{"formula": "Y3InS6", "sg": "Cmc21", "case": "-2.25% uniaxial strain along [100]", "xc": "DFT-HSE06", "distance from sulfur to the furthest atom in its first coordination sphere [Å]": 2.916, "mean ε_trans [%]": 0.533}
{"formula": "Pb2MgSSe2", "sg": "Imm2", "xc": "DFT-r2SCAN", "distance from sulfur to the furthest atom in its first coordination sphere [Å]": 3.102}
{"formula": "As2SSe2", "sg": "C2/m", "case": "at 2 GPa", "xc": "r2SCAN+D3(BJ)", "distance from sulfur to the furthest atom in its first coordination sphere [Å]": 2.517, "relative volume change [%]": -6.957}
{"formula": "Pt3TeS2Se3", "sg": "Cm", "case": "-2% uniaxial strain along [010]", "xc": "r2SCAN+D3(BJ)", "distance from sulfur to the furthest atom in its first coordination sphere [Å]": 2.439, "mean ε_trans [%]": 1.307}